Calculations on tetragonal ordered CdGe₀.₅Si₀.₅As₂ [#82] with G₀W₀@r2SCAN, with spin-orbit coupling where it matters, at 300 K yield a p-type DOS effective mass m_d* at the G₀W₀ level of 0.28 m₀.
With G0W0+BSE, we obtain for tetragonal magnesium monosulfide [#136] a n_BSE(589 nm) of 2.029. In the lab, MgS (B1, Fm-3m) shows a refractive index of 2.271 (at 589 nm).
Calculations on In2S3 [R-3] with r2SCAN yield a maximum phonon frequency of 341 1/cm, a frequency of the highest longitudinal optical (LO) mode at the Γ point of 339 1/cm, an average phonon frequency of 184 1/cm, a θ_D (from mean phonon frequency) of 354 K, a largest gap in the phonon spectrum of 0 1/cm and a ZPE of 34.3 meV/atom.
With HSE06, we obtain for trigonal KGeBiI₆ [#149] a m_e* of 0.53 m₀.